[r2SCAN+rVV10] BiTeSe4 (2 0 -1) surface (P2/m): work function φ = 4.90 eV
[r2SCAN+rVV10] HfS2 (0001) [P-3m1] covered by CsO (010) [Immm]: work of separation = 0.47 J/m², d_min (film–substrate) = 3.03 Å, dipole potential step across the interface = -2.58 eV
[mBJ] NaInF2Cl2 (P4/mmm): median of the optical transition energies = 12.84 eV
[rMS-RPBEl] Mg2TiGa (P4/mmm), Ta substitutional on Ti (Ta_Ti), 1 in 8 (remark: doubtful: it includes the strain energy of another functional's geometry): substitution energy = 0.86 eV
[r2SCAN] AuCu3-type ScIn3 (Pm-3m), (111) surface (remark: on (111), N next to Sc, H to In and Sc): r2SCAN activation energy for dissociation of adsorbed NH3 = 1.43 eV, r2SCAN NH3(g) dissociative chemisorption barrier = 0.49 eV, NH3 dissociation TS energy (r2SCAN) = 0.492 eV
[HSE06] CdS1−xTex (x = 0.5) (P6_3mc), disordered solid solution: computed VBM–CBM gap = 1.51 eV
[r2SCAN+rVV10] Pd2SnO6 (C2/m): B_0 = 87 GPa
[r2SCAN+rVV10] Sr3Rh4Bi4 (I-43m): plasma energy ħω_p = 1.83 eV, RMS Fermi velocity = 2.95 ×10⁵ m/s, bulk resistivity × electron mean free path = 45.0 ×10⁻¹⁶ Ω m², transport spin polarization = 97 %
[r2SCAN] anti-Ruddlesden-Popper Ca4P2O: density-of-states mass of conduction electrons = 0.40 m_e, effective density of states in the conduction band at 300 K = 6.3e+18 cm^-3, ΔE to next CB = 0.71 eV, hole effective mass = 0.86 m_e, effective hole mass for density of states calculations = 1.2 m_e, effective valence band density of states (300 K) = 3.1e+19 cm^-3
[r2SCAN] Mn2CoZnN (P4/mmm): electric field gradient V_zz at Mn = -6.41 ×10²¹ V/m², Mn quadrupolar asymmetry parameter η_Q = 0.23, magnitude of the Mn quadrupole coupling constant = 51.1 MHz, frequency of the uppermost Mn NQR line = 15.2 MHz, electric field gradient V_zz at Co = -5.73 ×10²¹ V/m², Co quadrupolar asymmetry parameter η_Q = 0.00
[Boltzmann equation in r2SCAN] Ca2AuP (P21/m), temperature: 300: average lattice thermal conductivity at 300 K from the Boltzmann transport equation with r2SCAN = 2.45 W m⁻¹ K⁻¹, lattice thermal conductivity along the least conductive direction at 300 K (BTE, r2SCAN) = 2.30 W m⁻¹ K⁻¹, max/min LTC anisotropy at 300 K (DFT-r2SCAN + BTE) = 1.14, average frequency-normalised phonon linewidth at 300 K (Boltzmann transport, r2SCAN) = 2.10 %, ratio of coherence conductivity κ_c to total lattice thermal conductivity κ_L at 300 K (BTE with the r2SCAN functional) = 7.00 %
[r2SCAN] Li4ZnN3H3 (Imm2): avg. Bader charge (Li) = 0.87 e, avg. Bader charge (Zn) = 1.00 e, avg. Bader charge (N) = -1.76 e, avg. Bader charge (H) = 0.27 e